DFT results

formula, space group, case, method, remark, highest-frequency Γ mode without LO–TO splitting [cm^-1]
Al4NAs2Sb, "I-4, no. 82", cell parameters taken from Ga4NAs2Sb, DFT-PBEsol, without LO-TO splitting, 542